Task: estimate the DFT-r2SCAN result for Ti<sub>4</sub>Cr<sub>2</sub>AlSn in P-4m2.
Answer: unit cell volume 133.2 Å³, number of atoms in the cell 8 and volume per atom 16.65 Å³

Q: What does DFT-HSE06 give for Li<sub>2</sub>Mg(CO<sub>3</sub>)<sub>2</sub> in R-3?
A: The unit cell volume (hexagonal axes) is 309.2 Å³ and the number of atoms in the cell is 33.